Calculated properties

Task: estimate the r2SCAN+rVV10, averaged at 300 K result for monoclinic KSbSe$_2$ [C2/c, #15].
Answer: average effective mass of holes 0.995 m_0